First-principles data

Formula, Symmetry, Method, Unit-cell volume (10 atoms) [Å³]
tetragonal HgCa2P2, I4/mmm, DFT (PBEsol), 264.7